First-principles data

Within RPA+ on r2SCAN's orbitals, vacancy-mediated oxygen self-diffusion in HfO2 (monoclinic, q=+2) (remark: not checked against measurements) is found to have an E_mig for one 2.57 Å hop (second-shortest jump length) of 1.04 eV.
Within RPA+ on r2SCAN's orbitals, Pd_i diffusion in ZnTe (zinc-blende, q=0) (remark: this method missed its lab check) is found to have an activation energy for 3D migration of 0.20 eV.
Ar migration by the interstitial mechanism in ZnSe (space group F-43m) (zinc-blende, charge 0) was studied in r²SCAN, where its migration barrier for 3D diffusion equals 0.57 eV.
Mo_i diffusion in SiC (space group F-43m) (3C, q=0) was studied in r²SCAN, where its migration barrier for 3D diffusion equals 2.35 eV.
Ga migration by the interstitial mechanism in ZrO2 (monoclinic, charge +3) was studied in RPA+ on r2SCAN's orbitals (remark: this method missed its lab check), where its diffusion barrier in the (1 0 0) plane equals 2.45 eV.
Sn migration by the interstitial mechanism in GaP (zinc-blende, charge 0) was studied in r²SCAN, where its activation energy for 3D migration equals 1.08 eV.
Within RPA+ on HSE06's orbitals, Si migration by the interstitial mechanism in Y2O3 (bixbyite, charge 0) (remark: this method missed its lab check) is found to have an activation energy for 3D migration of 1.51 eV.
Vacancy-mediated silver self-diffusion in AgAl3As2Te2 (space group P-4m2) (ion charge: 1, path: the easiest) was studied in r2SCAN+rVV10 on a learned potential's paths, where its diffusion energy barrier equals 0.39 eV.
Within RPA+ on r2SCAN's orbitals, Cu_i diffusion in In2O3 (bixbyite, q=+2, unpaired electrons: 1) (remark: this method missed its lab check) is found to have an activation energy for 3D migration of 0.40 eV.
Within CCSD(T) embedded in RPA+, Br migration by the vacancy mechanism in RbBr (rock-salt, charge +1) is found to have a migration barrier for the shortest hop (4.90 Å) of 0.68 eV.
Within HSE06, diffusion of the Ca_Al-V_Al complex in AlN (space group P63mc) (wurtzite, q=-4) (remark: The guest and the vacancy have formal charges of one sign, so they may repel, and be kept together only by the definition) is found to have a migration energy in the (0 0 1) plane of 2.63 eV and an energy of the highest-lying transition state in which the impurity atom moves of 0.54 eV.
W_i diffusion in TiO2 (space group I41/amd) (anatase, q=+4) was studied in r²SCAN, where its migration barrier for 3D diffusion equals 2.06 eV.
Within HSE06, Ru_i diffusion in Sc2O3 (space group Ia-3) (bixbyite, q=+1, unpaired electrons: 1) is found to have a migration barrier for 3D diffusion of 2.03 eV.
In_i diffusion in Al2O3 (corundum, q=+1) was studied in HSE06 (remark: this method missed its lab check), where its E_mig for diffusion along [0 0 1] equals 1.53 eV.
Within r²SCAN, Ru migration by the interstitial mechanism in GeO2 (space group P42/mnm) (rutile, charge +2) is found to have a migration barrier height along [1 0 0] of 2.65 eV and an upper bound on the 3D migration barrier of 2.76 eV.
Within HSE06, Co migration by the interstitial mechanism in Si2N2O (space group Cmc21) (orthorhombic, charge 0, unpaired electrons: 1) is found to have a migration barrier height along [0 0 1] of 0.53 eV.